First-principles data

## InAlSb2 [#115]
r2SCAN meta-GGA results
Fröhlich-model mass m* of valence-band holes: 0.27 m₀
electron Fröhlich mass: 0.15 m₀

## Mo2TeS3 [#156]
r2SCAN meta-GGA results
Fröhlich-model mass m* of valence-band holes: 1.2 m₀
electron Fröhlich mass: 0.85 m₀